Ti9W2O24 (space group P21) by r2SCAN+U -> cell volume 752.5 Å³, number of atoms in the cell 70
SbCl3 (space group #176) by r2SCAN+rVV10 -> unit cell volume (8 atoms) 210.6 Å³, volume per atom 26.33 Å³
Al2GaP2As (space group P3m1) by GFN1-xTB (tight binding) -> unit cell volume (6 atoms) 131.6 Å³
TaTi5 (space group #38) by r²SCAN -> unit cell volume (12 atoms) 210.1 Å³, volume per atom 17.51 Å³